At the r2SCAN level, Ag2AlGaS4 [I-4] shows a cell volume V (16 atoms) of 341.9 Å³.
According to r2SCAN+rVV10, H12O12ScY3 [Pm] has a cell volume V of 229.6 Å³ and a number of formula units Z of 1.
According to SevenNet-0 (machine-learned potential), BaSiZn3 [P4/nmm] (remark: doubtful: it relaxed to a cell whose proportions differ from the given one's by over 8%) has a unit cell volume of 219.7 Å³ and a number of formula units Z of 2.
According to r2SCAN+D4, NO4Pr [Aem2] has a volume of the conventional unit cell (Z = 4) of 318.7 Å³.
According to AM05, cerussite (CO3Pb) [Pnma] has a cell volume of 272.4 Å³ and a number of formula units Z of 4.
According to PET-OMat-S (machine-learned potential), Sc4AlInN6 [C2/m] has a cell volume of 271.1 Å³ and a number of formula units Z of 2.
According to PBEsol, Al3O6Sc [P1] has a cell volume of 137.4 Å³, a number of atoms in the cell of 10 and a volume per atom of 13.74 Å³.
At the r2SCAN level, AuBaO2 [Cmmm] (remark: doubtful: two programs disagree under PBEsol) shows a unit cell volume of 284.2 Å³, a number of formula units Z of 4 and a volume per atom of 17.76 Å³.
According to HSE06, Fe2V3 [C2/m] has a cell volume V of 116.8 Å³ and a number of atoms in the cell of 10.
At the HSE06 level, In2MgPd3 [P-3m1] shows a volume of the unit cell (Z = 1) of 102.1 Å³.
According to PBEsol, Al3Au2Hf3Ir [P-62m] has a unit cell volume (Z = 1) of 157.1 Å³.
At the PBEsol level, MgPbSe2 [P3m1] shows a cell volume V of 126.5 Å³ and a number of atoms in the cell of 4.
At the PBEsol level, CuO4Zn3 [Cm] shows a cell volume V (16 atoms) of 187.7 Å³.
At the PBEsol level, BaGa4Ti [P6/mmm] shows a cell volume (6 atoms) of 126.5 Å³ and a volume per atom of 21.08 Å³.
According to r2SCAN, AsVO4 [I41/amd] has a conventional cell volume (Z = 4) of 286.1 Å³ and a volume per atom of 11.92 Å³.
At the PET-OMAD-S (machine-learned potential) level, HfLa2MgO6 [R-3] shows a unit cell volume (hexagonal axes, 30 atoms) of 396.1 Å³.